Q: What does r2SCAN+rVV10 give for trigonal Tc2HgYO8 [P-3m1, no. 164]?
A: The DOS at the Fermi level (SOC included) is 0.38 per eV per atom.

Task: estimate the r²SCAN result for the (010) face of monoclinic TaCaBa2O6 [C2/m, no. 12] (8.9 Å film) (remark: doubtful: it includes the strain energy of another functional's geometry).
Answer: surface formation energy 1.13 J/m2

Q: What does r²SCAN give for cubic Mg8TeS7 [F-43m, no. 216]?
A: The magnetic moment per atom is 0.00 Bohr magnetons per atom.

Q: What does GGA-PBEsol give for orthorhombic GaY4N5 [Immm, no. 71]?
A: The heat of formation is -1.41 eV atom⁻¹.

Task: estimate the r²SCAN result for the (10-12) face of trigonal Cu2BaGeS4 [P3_121, no. 152] (CuS2 termination above Ge).
Answer: surface formation energy 0.53 J/m2

Task: estimate the HSE result for rhombohedral Ta2Cr2O11 [R-3m, no. 166].
Answer: calculated direct band gap 3.18 eV, calculated band gap including spin-orbit coupling 3.11 eV and calculated spin-orbit-corrected direct band-gap energy 3.11 eV

Task: estimate the r²SCAN result for orthorhombic Ga3PdSr [Cmcm, no. 63].
Answer: real permittivity ε′ at 633 nm -9.4 and absorptive part ε_2 of the complex permittivity for 633 nm light 21

Q: What does r²SCAN give for orthorhombic MoAgNaO4 [Pnma, no. 62]?
A: The molybdenum electric field gradient (V_zz) is -4.43 ×10²¹ V/m², the asymmetry parameter of the electric field gradient at Mo is 0.43, the absolute value of the nuclear quadrupole coupling constant of molybdenum is 2.36 MHz and the highest NQR transition frequency for Mo is 0.685 MHz.

Q: What does r²SCAN give for hexagonal SnCuCe [P6_3/mmc, no. 194]?
A: The bare plasma frequency ω_pl is 1.61 eV, the RMS Fermi velocity is 4.14 ×10⁵ m/s, the λ × ρ_0 is 85.5 ×10⁻¹⁶ Ω m², the smallest principal plasma frequency is 1.02 eV, the maximum Drude plasma frequency is 1.83 eV and the resistivity–mean free path product along the best axis is 67.9 ×10⁻¹⁶ Ω m².

Q: What does r2SCAN+U give for hexagonal BiBaRbF6 [P-6, no. 174]?
A: The G is 27 GPa and the Young modulus is 72 GPa.

Task: estimate the rev-vdW-DF2 result for iron pyrite (ferrous disulfide).
Answer: heat of formation -0.66 eV atom⁻¹
Experimentally, it has a formation enthalpy of -178.2 kJ/mol.

Task: estimate the r2SCAN+rVV10 with HSE06 band edges result for an Al(100)/Rb2HgO2(001) Schottky contact, lattice match 2 (remark: this method failed a lab check: a barrier's change between two metals on one substrate).
Answer: Schottky barrier to the conduction band 2.64 eV and Schottky barrier to the valence band 0.750 eV

Task: estimate the HSE06+SOC result for electrons in KAlF4 [P21/m].
Answer: Seebeck coefficient S at T = 600 K and doping concentration 1e+18 cm⁻³ -510 uV/K, Seebeck coefficient S at T = 600 K and doping concentration 1e+19 cm⁻³ -314 uV/K and Seebeck coefficient S at T = 600 K and doping concentration 1e+20 cm⁻³ -136 uV/K

Task: estimate the r²SCAN result for Sr4InAl [P-1].
Answer: n(In 5s) per atom summed over filled states 1.7, centroid of the occupied In 5s PDOS (E_F = 0) -5.02 eV, n(In 5p) per atom summed over filled states 3.6, centroid of the occupied In 5p PDOS (E_F = 0) -0.79 eV, n(Al 3p) per atom summed over filled states 3.2 and centroid of the occupied Al 3p PDOS (E_F = 0) -1.12 eV

Task: estimate the r²SCAN result for SrLaRh2O6 [Imm2].
Answer: average Bader volume per Sr atom 15.2 Å^3, average Bader volume per La atom 17.5 Å^3, average Bader volume per Rh atom 11.1 Å^3 and average Bader volume per O atom 11.3 Å^3

Q: What does r2SCAN+rVV10 give for a neutral sulfur vacancy (VS) in tetragonal SnHgAg2S4 [I-42m, no. 121] (S-rich)?
A: The ΔE_f is 1.31 eV.

Task: estimate the r2SCAN+SOC result for holes in the valence band of hexagonal SnZnBa [P6_3/mmc, no. 194] (remark: The undoped crystal's own electrons and holes change the coefficient by 10 μV/K or more up to 10²⁰ per cm³ at 300 K, up to 10²⁰ at 600 K and up to 10²¹ at 900 K, and the second set's often at heavier doping and lower temperature too. Those values, of which some even have their sign reversed, hang on the overlap, and on giving electrons and holes the same relaxation time. r2SCAN can close a real gap).
Answer: Seebeck coefficient S at T = 600 K and doping concentration 1e+19 cm⁻³ -9 uV/K, Seebeck coefficient S at T = 600 K and doping concentration 1e+20 cm⁻³ -6 uV/K and Seebeck coefficient S at T = 600 K and doping concentration 1e+21 cm⁻³ 28 uV/K

Task: estimate the r2SCAN+rVV10 result for Nb2AlC(0001) on top of B6As(01-12) (remark: this method failed a lab check: work of separation).
Answer: work of separation per unit area 4.63 J/m2

Task: estimate the HSE result for zirconium on the barium site (ZrBa) in tetragonal ZrBaN2 [P4/nmm, no. 129] (remark: further charges may be stable).
Answer: (+2/+1) CTL above the VBM 2.05 eV, (+2/+1) CTL below the CBM 0.02 eV, (+1/0) CTL above the VBM 2.07 eV and (+1/0) CTL below the CBM 0.00 eV

Q: What does r2SCAN+rVV10 with HSE06 band edges give for R-3m LiPb(01-12) on R-3m RbLaS2(10-14) (remark: this method failed a lab check: a barrier's change between two metals on one substrate)?
A: The Schottky barrier to the conduction band is 0.85 eV and the Schottky barrier to the valence band is 2.58 eV.

Q: What does PET-OMat-S (machine-learned potential) give for silver incorporated on the nickel sublattice (AgNi) in tetragonal Ni4Pt4Co [I4/mmm, no. 139] (1 in 12)?
A: The substitutional energy is 0.72 eV.

Task: estimate the r²SCAN result for tetragonal AuUSb2 [P4/nmm, no. 129].
Answer: DOS at the Fermi level (SOC included) 0.50 per eV per atom

Q: What does r²SCAN give for monoclinic SnIn10S14 [Pm, no. 6]?
A: The m_h* along b is 1.3 mₑ, the hole effective mass at 2° from the normal to the bc plane is 2.8 mₑ and the hole effective mass at 2° from the c axis is 5.0 mₑ.

Task: estimate the r²SCAN result for the (101) face of orthorhombic MgSe2 [Pnnm, no. 58] (Se termination above Mg).
Answer: mean in-plane tensile surface stress 1.0 N/m

Task: estimate the r2SCAN+rVV10 with HSE06 band edges result for interstitial Pt in PtS2 [R-3m] (in the growth that favours it most).
Answer: defect formation energy ΔH_D,q (q = +2, E_F = E_V) -0.04 eV, defect formation energy ΔH_D,q (q = +1, E_F = E_V) 0.85 eV, defect formation energy ΔH_D,q (q = 0, E_F = E_V) 2.02 eV and defect formation energy ΔH_D,q (q = -1, E_F = E_V) 4.19 eV

Q: What does PBEsol+SOC give for B19 IrW [Pmma, no. 51]?
A: The ρ(300 K) is 13.0 micro-ohm cm.

Q: What does r²SCAN give for CsRu(AsO4)2 [P-3]?
A: The effective hole mass parallel to the ab plane is 5.0 mₑ.

Task: estimate the r2SCAN+U result for rhombohedral U3MnRb2O11 [R-3c, no. 167] (at 600 K).
Answer: lattice heat conductivity 1.4 W/m·K, lattice thermal conductivity without isotope scattering 1.4 W/m·K, phonon thermal conductivity κ_ph in grains of size 100 nm 1.3 W/m·K, phonon thermal diffusivity 0.55 mm²/s, heat capacity at constant volume (C_v) 2.60 MJ/(m³ K) and heat-capacity-weighted anharmonic linewidth (% of frequency) 6.4

Q: What does r²SCAN give for tetragonal GaAg3Sr [I4mm, no. 107]?
A: The V/N is 22.6 Å³ per atom.

Q: What does r²SCAN give for orthorhombic CoCuBa2N2 [Pbcm, no. 57]?
A: The V/N is 20.2 Å³ per atom.

Task: estimate the r²SCAN result for monoclinic RuSc2Si2 [C2/m, no. 12].
Answer: ⟨v_F²⟩^(1/2) 0.21 ×10⁶ m/s, logarithmic average phonon frequency ω_log 22 meV, coupling-weighted RMS phonon energy 27 meV, EPC constant λ × second moment of the phonon energy ⟨ω²⟩ 300 meV², phonon energy at 50% of the integrated e-ph coupling strength λ 21 meV and phonon cutoff energy 54 meV

Q: What does r²SCAN give for orthorhombic Al3Ru4Ge [Pmmm, no. 47]?
A: The V/N is 13.3 Å³ per atom.